Computed values

Crystal, Symmetry, Theory, Remark, Result
HfOZr, "P2/m, monoclinic", r2SCAN+rVV10, -, cell volume V (Z = 2) 92.61 Å³
HgMg2Se4Zn, "Cm, monoclinic", MS1, doubtful: the cell isn't fully relaxed, cell volume V 420.8 Å³; number of atoms in the cell 16
BMg3N3, "P4/mmm, tetragonal", MS-PBEl, -, cell volume V 76.15 Å³; number of atoms in the cell 7
O8Si2SnW, "I-4m2, tetragonal", PET-MAD-S 1.6 (machine-learned potential), -, cell volume V 253.8 Å³; number of atoms in the cell 24
Cu6TaTi2, "P6/mmm, hexagonal", DFT (r2SCAN), -, cell volume V (9 atoms) 118.4 Å³
Ga2Se5, C2, r2SCAN+rVV10, -, cell volume V (Z = 2) 352.8 Å³; volume per atom 25.20 Å³
CuLuS3Sr, "Cmcm, orthorhombic", AM05, -, cell volume V (Z = 4) 492.4 Å³
HfRhPt, P63/mmc, HSE12s, -, cell volume V 96.94 Å³; number of formula units Z 2
C6CoCs2KN6, "Fm-3m, cubic", PET-OMat-S (machine-learned potential), -, cell volume V 1563 Å³; number of formula units Z 4; volume per atom 24.43 Å³
Al2SnTe, "I-42d, tetragonal", SevenNet-0 (machine-learned potential), -, cell volume V (Z = 4) 499.4 Å³
HfIrPdTi, "F-43m, cubic", DFT (r2SCAN), -, cell volume V (16 atoms) 264.5 Å³
Ba2Pb6S3Se5, "I4/mmm, tetragonal", SevenNet-0 (machine-learned potential), -, cell volume V 986.5 Å³; number of formula units Z 2
zinc-blende CSn, "F-43m, cubic", DFT (LDA), -, cell volume V 124.6 Å³; number of formula units Z 4; volume per atom 15.58 Å³
Mn7InN2, P4/mmm, MACE-MPA-0 (machine-learned potential), -, cell volume V 114.1 Å³; number of formula units Z 1; volume per atom 11.41 Å³
BaCuO2, "Cmcm, orthorhombic", r2SCAN+U+rVV10, -, cell volume V 260.0 Å³; number of atoms in the cell 16
CdSn2Te3, "Fmmm, orthorhombic", hybrid DFT (HSE06), -, cell volume V 738.0 Å³; number of formula units Z 4; volume per atom 30.75 Å³